1T-NbS2 (P-3m1), +2.4% uniaxial strain along [1-100] | r2SCAN+rVV10 | N(E) within ~0.2 eV of E<sub>F</sub> 0.616 states/eV per atom | ⟨v<sub>F</sub>⟩ 4.487 10⁵ m/s
SnRhTi (P6<sub>3</sub>/mmc, No. 194), constrained to the TiRhGe lattice | PBEsol | N(E) within ~0.2 eV of E<sub>F</sub> 0.610 states/eV per atom | direction-averaged ω<sub>p</sub> 5.637 eV | intraband plasma frequency ω<sub>p</sub> (E ∥ ab) 4.015 eV | Drude ħω_p (c-axis component) 7.943 eV | directionally averaged resistivity–mean free path product 8.581 10⁻¹⁶ Ω m² | bulk resistivity × MFP, basal plane 16.72 10⁻¹⁶ Ω m²
CrTi<sub>4</sub>C<sub>2</sub>N<sub>3</sub> (I4mm, No. 107) | HSE06 (remark: not the ground state) | N(E) within ~0.2 eV of E<sub>F</sub> 0.235 states/eV per atom | spin polarization near E<sub>F</sub> 7.68 % | maximum local spin moment 2.409 Bohr magnetons
GaInAg (Ima2, No. 46), constrained to the AgInSn lattice | r2SCAN | N(E) within ~0.2 eV of E<sub>F</sub> 0.417 states/eV per atom | direction-averaged ω<sub>p</sub> 6.919 eV | directionally averaged resistivity–mean free path product 11.05 10⁻¹⁶ Ω m²
Pb₃CdBi (P2₁/m), same cell size and shape as In₃CdBi | BEEF-vdW | N(E) within ~0.2 eV of E<sub>F</sub> 0.538 states/eV per atom
In<sub>3</sub>ZnSc<sub>3</sub>Si<sub>2</sub> (P-62m, No. 189) | PBEsol | N(E) within ~0.2 eV of E<sub>F</sub> 0.577 states/eV per atom | G<sub>H</sub> 40.31 GPa | modulus of elasticity (Hill average) 104.5 GPa | stiffness matrix element C11 142.1 GPa | stiffness matrix element C12 66.41 GPa | stiffness matrix element C13 55.97 GPa
Al<sub>3</sub>Fe<sub>2</sub>RhTa<sub>3</sub> (P-62m, No. 189), constrained to the Hf<sub>3</sub>RhFe<sub>2</sub>Al<sub>3</sub> lattice | HSE06 | N(E) within ~0.2 eV of E<sub>F</sub> 0.242 states/eV per atom | spin polarization near E<sub>F</sub> 27.12 % | maximum local spin moment 2.898 Bohr magnetons
SnCuAs (R-3m, No. 166) | rev-vdW-DF2 | N(E) within ~0.2 eV of E<sub>F</sub> 0.337 states/eV per atom
Ni5Cu3 (R-3m) | WC | N(E) within ~0.2 eV of E<sub>F</sub> 1.197 states/eV per atom | maximum local spin moment 0.362 Bohr magnetons
NiZrGe<sub>2</sub> (P4/nmm, No. 129) | MS-B86bl (remark: doubtful) | N(E) within ~0.2 eV of E<sub>F</sub> 0.626 states/eV per atom
SnAg<sub>4</sub> (I4/m, No. 87), (101) slab, t<sub>film</sub> = 7.1 Å | HSE06 | N(E) within ~0.2 eV of E<sub>F</sub> 0.329 states/eV per atom
SrPd2In (P63/mmc) | PBEsol | N(E) within ~0.2 eV of E<sub>F</sub> 0.474 states/eV per atom | G<sub>H</sub> 25.70 GPa | modulus of elasticity (Hill average) 65.67 GPa | stiffness matrix element C11 127.2 GPa | stiffness matrix element C12 62.63 GPa | stiffness matrix element C13 18.52 GPa
Co<sub>2</sub>VNb (P4/mmm, No. 123), (110) slab, t<sub>film</sub> = 7.8 Å | PBEsol (remark: doubtful) | N(E) within ~0.2 eV of E<sub>F</sub> 0.924 states/eV per atom | maximum local spin moment 0.000 Bohr magnetons
Pt<sub>2</sub>MoTa (Pmmm, No. 47) | MS1 | N(E) within ~0.2 eV of E<sub>F</sub> 0.705 states/eV per atom | ⟨v<sub>F</sub>⟩ 3.828 10⁵ m/s
Sn<sub>2</sub>In<sub>5</sub> (C2/m, No. 12), (001) slab, t<sub>film</sub> = 22.1 Å | MS-B86bl (remark: doubtful) | N(E) within ~0.2 eV of E<sub>F</sub> 0.476 states/eV per atom
Zn<sub>2</sub>SnPbTe<sub>4</sub> (C2/m, No. 12), constrained to the CdSnZn<sub>2</sub>Te<sub>4</sub> lattice | HSE06 | N(E) within ~0.2 eV of E<sub>F</sub> 0.159 states/eV per atom
TiSTe (P-6m2, No. 187) | LDA | N(E) within ~0.2 eV of E<sub>F</sub> 0.845 states/eV per atom | maximum local spin moment 0.000 Bohr magnetons
AlLi<sub>2</sub>BaS<sub>4</sub> (I222, No. 23), constrained to the BaAg<sub>2</sub>AlS<sub>4</sub> lattice | PBEsol+D3(BJ) | N(E) within ~0.2 eV of E<sub>F</sub> 0.976 states/eV per atom
Pd<sub>2</sub>In<sub>4</sub>LiSr (Immm, No. 71) | SG4 | N(E) within ~0.2 eV of E<sub>F</sub> 0.398 states/eV per atom
MgPt2Al (P4/mmm), +1% uniaxial strain along [001] | sX-LDA | N(E) within ~0.2 eV of E<sub>F</sub> 0.290 states/eV per atom | ⟨v<sub>F</sub>⟩ 7.846 10⁵ m/s
Ta3Au (P4/mmm) | PBEsol | N(E) within ~0.2 eV of E<sub>F</sub> 0.900 states/eV per atom | ⟨v<sub>F</sub>⟩ 3.809 10⁵ m/s | G<sub>H</sub> 62.08 GPa | modulus of elasticity (Hill average) 169.8 GPa | stiffness matrix element C11 268.9 GPa | stiffness matrix element C12 203.3 GPa
Al<sub>2</sub>Cu<sub>2</sub>Pt (P3m1, No. 156) | PBEsol | N(E) within ~0.2 eV of E<sub>F</sub> 0.317 states/eV per atom | G<sub>H</sub> 57.17 GPa | modulus of elasticity (Hill average) 150.9 GPa | stiffness matrix element C11 217.7 GPa | stiffness matrix element C12 111.7 GPa | stiffness matrix element C13 77.45 GPa
Al<sub>2</sub>GaFe<sub>3</sub> (P4/mmm, No. 123), -3.6% equibiaxial strain in (001), other strain components zero | HSE06 | N(E) within ~0.2 eV of E<sub>F</sub> 0.296 states/eV per atom | spin polarization near E<sub>F</sub> -26.64 % | maximum local spin moment 2.586 Bohr magnetons | E<sub>strained</sub> − E<sub>unstrained</sub> 184.5 meV atom⁻¹ | mean in-plane stress σ<sub>∥</sub> (positive = tensile) -13.54 GPa